| Compound | Space group | Functional | Formation energy from the elements [eV atom⁻¹] |
|---|---|---|---|
| Ce3TiO7 | Cmcm | r2SCAN+U | -3.7 |